Simulation summary

We ran OFR2 on hexagonal GeNi3Ru3Si2 (No. 189) and found that its unit-cell volume is 108.6 Å³ and its number of formula units Z is 1.
When rhombohedral C6La2MnSb (No. 160) is calculated with r2SCAN+rVV10, the volume of the conventional unit cell (hexagonal axes) is 460.5 Å³ and the number of formula units Z is 3.
We ran SevenNet-0 (machine-learned potential) on Sr2PbSnO6 (I4/m) and found that its cell volume V (20 atoms) is 291.8 Å³ and its volume per atom is 14.59 Å³.
When rhombohedral MoReS2Se2 (No. 160) is calculated with optB88-vdW, the unit-cell volume (hexagonal axes) is 351.0 Å³, the number of formula units Z is 3 and the volume per atom is 19.50 Å³.
When tetragonal ordered In0.5Ga0.5Bi (No. 122) is calculated with r²SCAN, the unit cell volume (16 atoms) is 562.4 Å³.
When trigonal KRhTe2 (No. 164) is calculated with PET-OMat-S (machine-learned potential), the cell volume (Z = 1) is 115.4 Å³.
When Zr2TaC3 (Immm) is calculated with r2SCAN+D3(BJ)-ATM, the unit cell volume (12 atoms) is 146.9 Å³ and the volume per atom is 12.24 Å³.
When TmScS3 (R3c) is calculated with r²SCAN, the volume of the conventional unit cell (hexagonal axes, Z = 6) is 677.1 Å³.